First-principles data

formula	space group	case	lab value	functional	γ [mJ/(mol K²)]
CoPt3Ni2Cu2Al8	I4mm	-	-	PBEsol+DMFT	24.11
MnNb	Pm-3m	-	-	PBEsol+DMFT	1.908
Ni2Ag2In5Bi	P3m1	(0001) biaxial strain, ε = -1.5%	-	PBEsol+DMFT	13.40
SnTiGe2Te2	P4mm	+1.2% uniaxial strain along [001]	-	PBEsol+DMFT	5.514
Y3RuSn3Ge2	P-62m	+0.75% uniaxial strain along [1-100]	-	PBEsol+DMFT	11.214
AlB2-type VB2	P6/mmm	-1.5% uniaxial strain along [0001]	unstrained VB2 (P6/mmm): Sommerfeld coefficient 4.83 mJ/(mol K²)	PBEsol+DMFT	3.321
ScVSb	Pnma	(001) face, 12.6 Å thick layer	-	PBEsol+DMFT	10.932
Co12Ni3Pd	P-6m2	-	-	PBEsol+DMFT	253.9
Sc3NiGa3Ge2	P-62m	-	-	PBEsol+DMFT	10.422
LaRuSnSi	P2_1/m	cell parameters taken from LaRuGeSi	-	PBEsol+DMFT	3.544
V4In2CN	P-3m1	(10-10) face, 7.8 Å thick layer	-	PBEsol+DMFT	31.376
NiFe6Ge6	Immm	-	-	PBEsol+DMFT	290.7
Ta2NiPtSi2	P-4m2	-	-	PBEsol+DMFT	14.358
TiNbZn4	F-43m	-	-	PBEsol+DMFT	22.362
ZrFe3B2	P6/mmm	-	-	PBEsol+DMFT	24.828
TaRu5Si4	P4/mmm	(110) biaxial strain, ε = -0.75%	-	PBEsol+DMFT	8.78
BaRh2GeAs	I4mm	(001) biaxial strain, ε = +1.5%	-	PBEsol+DMFT	6.445
Nb4Ag	I4/m	-	-	PBEsol+DMFT	11.070
W8CoNi	P4/n	superlattice with 2/2 periodicity	-	PBEsol+DMFT	46.06
BaFeRhP2	I-4m2	under uniaxial strain of -0.5% in the [001] direction	-	PBEsol+DMFT	5.565
Ti2Rh	I4/mmm	(001) biaxial strain, ε = -3.6%	unstrained Ti2Rh (phase not stated): Sommerfeld coefficient 4.74 mJ/(mol K²) (low-temperature specific heat)	PBEsol+DMFT	3.570
Co4Pt5Cu	P4/mmm	(001) plane strained biaxially by +3%, remaining dimensions unchanged	-	PBEsol+DMFT	240.4
MoIr	P4/mmm	(110) face, 3.9 Å thick layer	-	PBEsol+DMFT	4.396
WV2CN2	Fmmm	cell parameters taken from CrV2CN2	-	PBEsol+DMFT	14.994
Ta6VFe	Fmmm	-	-	PBEsol+DMFT	23.800
tistarite (titanium(III) oxide) (Ti2O3)	-	under uniaxial strain of +1.5% in the [1-100] direction	-	PBEsol+DMFT	6.265
GdNi2P2	I4/mmm	under uniaxial strain of +0.8% in the [100] direction	-	PBEsol+DMFT	4.400
rhombohedral perovskite LaCuO3	-	(0001) plane strained biaxially by +1%, remaining dimensions unchanged	-	PBEsol+DMFT	3.815
Zr6AlCrO2	Amm2	-	-	PBEsol+DMFT	20.27
NiAgBi4	P4/mmm	-	-	PBEsol+DMFT	6.822
FeV2S6	C2/m	-	-	PBEsol+DMFT	9.351
NbRu2Ni	P4/mmm	-	-	PBEsol+DMFT	10.076